- MgZn₂Te₃ (space group Imm2): PET-OMAD-S+D3(BJ) (machine-learned potential) conventional cell volume (12 atoms) 343.2 Å³
- CaSO (space group Imm2): HISS conventional cell volume (Z = 2) 109.1 Å³, volume per atom 18.18 Å³